* BeZnS2 (R3m), under uniaxial strain of +1.5% in the [0001] direction: GGA-PBEsol ΔE vs. the undeformed cell 1.719 meV per atom, uniaxial stress (tension positive) 2.333 GPa
* InAl2PAs2 (P3m1), under uniaxial strain of -2.25% in the [1-100] direction: GGA-PBEsol ΔE vs. the undeformed cell 3.642 meV per atom, uniaxial stress (tension positive) -2.148 GPa
* sphalerite-type cadmium telluride, +2.4% equibiaxial strain in (001): PET-OMAD-S (machine-learned potential) ΔE vs. the undeformed cell 4.659 meV per atom, avg. in-plane stress (+ = tension) 0.898 GPa
* Zn2STe (R3m), +2.25% equibiaxial strain in (0001): MACE-MPA-0+D3(BJ) (machine-learned potential) ΔE vs. the undeformed cell 7.977 meV per atom, avg. in-plane stress (+ = tension) 2.344 GPa
* SnSi3 (P-4m2), +0.75% biaxial strain in the (001) plane: PET-OMat-S (machine-learned potential) ΔE vs. the undeformed cell 0.986 meV per atom, avg. in-plane stress (+ = tension) 0.890 GPa
* Ga2SeS (P3m1), under uniaxial strain of -1% in the [11-20] direction: PET-OMat-S+D3(BJ) (machine-learned potential) ΔE vs. the undeformed cell 0.725 meV per atom, uniaxial stress (tension positive) -1.034 GPa
* galena (lead sulfide), +3.6% equibiaxial strain in (001): GGA-PBE ΔE vs. the undeformed cell 25.86 meV per atom, avg. in-plane stress (+ = tension) 3.887 GPa
* MgZnO2 (Cmmm), +1.6% equibiaxial strain in (001): vdW-DF-cx+U ΔE vs. the undeformed cell 2.353 meV per atom, avg. in-plane stress (+ = tension) 2.231 GPa
* vacancy-ordered double perovskite Cs2SnCl6 (Fm-3m), +0.5% biaxial strain in the (001) plane: r²SCAN ΔE vs. the undeformed cell -0.022 meV per atom, avg. in-plane stress (+ = tension) 0.095 GPa
* Pb2HfTaO6 (P4/mmm), +1% biaxial strain in the (001) plane: PET-OMAD-S (machine-learned potential) ΔE vs. the undeformed cell 3.139 meV per atom, avg. in-plane stress (+ = tension) 3.650 GPa
* Au3Cu5Sb8 (P-3m1), -1% equibiaxial strain in (0001): MACE-MPA-0 (machine-learned potential) ΔE vs. the undeformed cell 1.499 meV per atom, avg. in-plane stress (+ = tension) -1.095 GPa
* Li2TaNbO6 (R-3), +2.4% biaxial (0001) strain at constant perpendicular cell length: MACE-MPA-0 (machine-learned potential) ΔE vs. the undeformed cell 11.92 meV per atom, avg. in-plane stress (+ = tension) 6.780 GPa
* LiF (Fm-3m), +0.5% uniaxial strain along [001]: r²SCAN ΔE vs. the undeformed cell 0.023 meV per atom, uniaxial stress (tension positive) 0.608 GPa
* Sc2InN3 (C2/m), sheared by +3% between the [001] and [010] axes: PET-OMAD-S (machine-learned potential) ΔE vs. the undeformed cell 4.519 meV per atom, shear stress τ 4.126 GPa
* hcp Zn (P63/mmc), +3.6% uniaxial strain along [11-20], other dimensions held: MACE-MPA-0 (machine-learned potential) ΔE vs. the undeformed cell 6.692 meV per atom, uniaxial stress (tension positive) 3.620 GPa
* face-centered tetragonal indium, +1.5% biaxial (110) strain at constant perpendicular cell length: r²SCAN (remark: doubtful) ΔE vs. the undeformed cell 3.305 meV per atom
* Mg3ZnO4 (Pm-3m), -3% equibiaxial strain in (001): GGA-PBE ΔE vs. the undeformed cell 17.85 meV per atom, avg. in-plane stress (+ = tension) -10.24 GPa
* Ga2AlNAs2 (I-4m2), +2% biaxial strain in the (001) plane, other dimensions held: GGA-PBEsol ΔE vs. the undeformed cell 8.991 meV per atom, avg. in-plane stress (+ = tension) 3.785 GPa
* alpha-quartz silica (P3121), under uniaxial strain of +2.4% in the [0001] direction: GGA-PBEsol ΔE vs. the undeformed cell 1.684 meV per atom, uniaxial stress (tension positive) 2.050 GPa
* Ga2AlN3 (I-4m2), -0.5% equibiaxial strain in (001): PET-MAD-S 1.6 (machine-learned potential) ΔE vs. the undeformed cell 0.484 meV per atom, avg. in-plane stress (+ = tension) -1.415 GPa
* hcp cadmium (P63/mmc), under uniaxial strain of +0.8% in the [0001] direction: PET-OMat-S (machine-learned potential) ΔE vs. the undeformed cell 0.103 meV per atom, uniaxial stress (tension positive) 0.166 GPa
* TiSiC2 (P3m1), under uniaxial strain of +1.5% in the [1-100] direction: PET-OMAD-S (machine-learned potential) ΔE vs. the undeformed cell 2.140 meV per atom, uniaxial stress (tension positive) 3.910 GPa
* zinc-blende gallium antimonide, under uniaxial strain of +2% in the [001] direction: PW91 ΔE vs. the undeformed cell 1.863 meV per atom, uniaxial stress (tension positive) 1.112 GPa
* KTaO3 (Pm-3m), -2.4% biaxial strain in the (001) plane: r²SCAN ΔE vs. the undeformed cell 26.41 meV per atom, avg. in-plane stress (+ = tension) -14.26 GPa
* Nb3CN2 (C2/m), -2.25% equibiaxial strain in (001): PET-OMAD-S (machine-learned potential) ΔE vs. the undeformed cell 17.65 meV per atom, avg. in-plane stress (+ = tension) -11.15 GPa
* Ge2Si (I-4m2), +2% equibiaxial strain in (110): Tersoff (force field) ΔE vs. the undeformed cell 8.021 meV per atom, avg. in-plane stress (+ = tension) 2.887 GPa
* wurtzite aluminum nitride (P63mc), +1.2% equibiaxial strain in (0001): MEAM (force field) ΔE vs. the undeformed cell 3.258 meV per atom, avg. in-plane stress (+ = tension) 4.024 GPa
* SiC (P3m1), +1.5% biaxial strain in the (0001) plane, other dimensions held: GGA-PBEsol ΔE vs. the undeformed cell 7.957 meV per atom, avg. in-plane stress (+ = tension) 7.950 GPa
* ScNb3 (P2/m), under uniaxial strain of -3% in the [100] direction: GGA-PBE (remark: doubtful) ΔE vs. the undeformed cell 4.245 meV per atom
* GaAl3O6 (R3), sheared by +1.8% between the [11-20] and [0001] axes: MACE-MPA-0 (machine-learned potential) ΔE vs. the undeformed cell 1.063 meV per atom, shear stress τ 2.095 GPa
* TiCd (P4/nmm), +3% biaxial (001) strain at constant perpendicular cell length: rev-vdW-DF2 (remark: doubtful) ΔE vs. the undeformed cell 18.96 meV per atom
* K4ZnP2 (R-3m), +1% biaxial strain in the (0001) plane, other dimensions held: GGA-PBEsol ΔE vs. the undeformed cell 0.890 meV per atom, avg. in-plane stress (+ = tension) 0.419 GPa